Calculated properties

With RPA+ on HSE06's orbitals, we obtain for V_Hf-mediated Al_Hf diffusion in polar orthorhombic HfO₂ (charge state -5) (remark: The guest and the vacancy have formal charges of one sign, so they may repel, and be kept together only by the definition; this method missed its lab check) a diffusion barrier along [0 0 1] of 2.48 eV.
With RPA+ on r²SCAN's orbitals, we obtain for Crᵢ diffusion in β-Ga₂O₃ (charge state +3, unpaired electrons: 3) (remark: In r2SCAN a form with the displaced host atom further from the guest, or the host further rearranged, lies up to 0.3 eV below the lowest compact form; By the program's test, r2SCAN's top is a crossing of two electronic states, and not a smooth saddle; this method missed its lab check) a diffusion barrier along [0 0 1] of 1.40 eV.